Calculated properties

Task: estimate the HSE06 hybrid DFT result for SrAlSbO [P63mc].
Answer: calculated E_gap 2.11 eV

Task: estimate the HSE06 hybrid DFT result for Cs2F4RbTl [P2/m, monoclinic].
Answer: calculated E_gap 5.28 eV